Calculated properties

O vacancy in alpha-PbO2-type GeO2 in Pbcn was studied in r²SCAN with HSE06 band edges (remark: further charges may be stable), where its emission width at 300 K (hole capture at charge 0) equals 0.70 eV.
Within r²SCAN+rVV10, F-43m AlP(100) on Pnnm CaCl2(110), fit 3 is found to have a work of separation of 0.937 J/m², a shortest distance across of 2.32 Å and an interface dipole of 0.156 eV.
rhombohedral Sc4NiCu2Al in #166 was studied in r2SCAN, where its interband ε2 (0.5 eV) equals 56, its interband ε2 (0.75 eV) equals 33, its interband ε2 (1 eV) equals 21, its interband ε2 (1.25 eV) equals 13, its interband ε2 (1.5 eV) equals 11 and its interband ε2 (2 eV) equals 11.
Within PET-OMat-S (machine-learned potential), trigonal ZrTaNi2Au2Al2 in #156 is found to have a volume of 16.3 Å³ per atom.
Cd3PbS2Te2 in Pm was studied in r2SCAN, where its formation energy equals -0.51 eV per atom.
orthorhombic Rb3AlSb2 in #72 was studied in r²SCAN+rVV10 shifted to the HSE06 gap, where its refractive index at long wavelengths equals 2.61, its electronic permittivity equals 6.82, its refractive index at 589 nm equals 3.10, its birefringence at long wavelengths equals 0.131, its birefringence at 589 nm equals 0.613 and its onset of direct absorption at 1 per μm equals 1.57 eV.
Within r2SCAN, tetragonal TaRuRhGe in #119 is found to have a field gradient Vzz (Ta) of -13.7 ×10²¹ V/m², a field gradient's asymmetry (Ta) of 0.00, a quadrupole coupling size (Ta) of 1051 MHz, a highest NQR line (Ta) of 225 MHz, a field gradient Vzz (Ru) of -1.81 ×10²¹ V/m² and a field gradient's asymmetry (Ru) of 0.00.
triclinic Cd2FeGeO4 in #1 was studied in r²SCAN+U shifted to the HSE06 gap, where its calculated onset above band gap equals 0.36 eV, its onset of direct absorption at 10 per μm equals 2.21 eV and its efficiency of an ideal solar cell 0.5 μm thick by direct absorption equals 17.5 %.
Within r2SCAN, rhombohedral ZnGeAsP in #160 (temperature: 600 K) is found to have a cubic forces at classical thermal displacements percent of harmonic of 23, a four phonon percent of heat carrying phonons scattering of 20 and a tunnelling percent of conductivity of 1.
tetragonal ErTi2Ga4 in #139 was studied in r2SCAN, where its bulk modulus equals 105 GPa.
Within PET-OMAD-S (machine-learned potential), trigonal CMo2 in #164 ((10-10)-plane biaxial strain: -1.5%) is found to have a lowest optical phonon at the zone centre (negative if imaginary) of 179.8 cm⁻¹.
monoclinic Cr5NiTe8 in #10 ((001)-plane biaxial strain: -1.5%) was studied in PBEsol+DMFT, where its largest lasting moment of a d shell in the paramagnet equals 3.412 μB and its largest instantaneous moment of a d shell equals 3.639 μB.
Within r2SCAN, tetragonal MnCoGa2 in #123 is found to have an electrons per atom (filled shells, Ga 4p) of 2.4 and a band centre from the Fermi level (filled shells, Ga 4p) of -4.25 eV.
Within DD-RSH-CAM, Ge on Hf's site in Hf3GeO8 in P-43m (remark: further charges may be stable) is found to have a transition level above valence band (+2/0) of 1.60 eV, a transition level below conduction band (+2/0) of 5.60 eV, a transition level above valence band (0/-2) of 4.67 eV and a transition level below conduction band (0/-2) of 2.53 eV.
tetragonal Mg3Pd2Sn in #123 was studied in r2SCAN, where its field gradient Vzz (Pd) equals 2.35 ×10²¹ V/m², its field gradient's asymmetry (Pd) equals 0.00, its quadrupole coupling size (Pd) equals 37.5 MHz, its highest NQR line (Pd) equals 11.2 MHz, its field gradient Vzz (Sn) equals -6.02 ×10²¹ V/m² and its field gradient's asymmetry (Sn) equals 0.00.
trigonal ordered Sr0.5Ca0.5AgZn in #164 was studied in r2SCAN, where its shear modulus equals 16.5 GPa, its Young's modulus equals 44.1 GPa, its Poisson ratio equals 0.34, its density equals 5.43 g/cm³, its hydrostatic bulk modulus equals 42.0 GPa and its universal anisotropy index equals 0.30.
Within r²SCAN+rVV10, triclinic Ba11Ta6S26 in #1 is found to have an elastic constant (C24) of -2.2 GPa, an elastic constant (C25) of -0.5 GPa, an elastic constant (C26) of -2.0 GPa, an elastic constant (C34) of -2.4 GPa, an elastic constant (C35) of -3.2 GPa and an elastic constant (C36) of -1.1 GPa.
Mn_W in triclinic WSb2O6 in #2 (Wyckoff position 2i (0.23, 0.27, 0.01)) was studied in r²SCAN with HSE06 band edges (remark: further charges may be stable), where its unpaired electrons (charge 0) equals 1, its unpaired electrons (charge -1) equals 2, its unpaired electrons (charge -2) equals 3 and its unpaired electrons (charge -3) equals 4.
rhombohedral HgSn4Se8 in #166 was studied in r²SCAN+rVV10, where its resistivity times mean free path along worst axis equals 47.6 ×10⁻¹⁶ Ω m².
A 2D sheet of monoclinic ordered SnS1.2Se0.8 in #12 (number of layers: 1) was studied in rVV10, where its formation energy equals -0.32 eV per atom.
RbIrPbH6 in P3m1 was studied in r2SCAN, where its field gradient Vzz (Rb) equals 0.54 ×10²¹ V/m², its field gradient's asymmetry (Rb) equals 0.00, its quadrupole coupling size (Rb) equals 1.74 MHz, its highest NQR line (Rb) equals 0.870 MHz and its field gradient's asymmetry (Pb) equals 0.00.
tetragonal Zr5Ni in #123 was studied in r2SCAN, where its unscreened plasma energy of free electrons equals 3.86 eV, its least unscreened plasma energy over polarisations equals 2.83 eV, its lowest plasmon equals 16.81 eV, its plasmonic quality −ε1/ε2 at 633 nm equals 0.30, its sunlight absorbed by an opaque piece equals 35 % and its daylight through a 10 nm film equals 23 %.
Ga_Lu in cubic lutetium gallium garnet in #230 was studied in DD-RSH-CAM, where its transition level above valence band (+2/+1) equals 1.25 eV, its transition level below conduction band (+2/+1) equals 5.40 eV, its transition level above valence band (+1/0) equals 1.82 eV, its transition level below conduction band (+1/0) equals 4.83 eV, its transition level above valence band (0/-2) equals 5.74 eV and its transition level below conduction band (0/-2) equals 0.91 eV.
Within r2SCAN, orthorhombic HfTa5Ru6 in #65 is found to have a states at Fermi level with spin-orbit coupling of 0.92 per eV per atom and a cohesive energy with spin-orbit coupling of 7.12 eV/atom.